Simulation summary

Ca2Mg(BO3)2 (C2/m, No. 12) | DFT (r2SCAN) | avg. Bader vol. (Ca) 11.5 Å³ | avg. Bader vol. (Mg) 4.5 Å³ | avg. Bader vol. (B) 1.5 Å³ | avg. Bader vol. (O) 13.9 Å³
Sr2MnGe2O7 (P-421m), N substituting for O (site 2 of 3), 1 in 28 | DFT-PBEsol | total spin moment ms of the cell 19 μ_B | maximum local spin moment 4.011 μ_B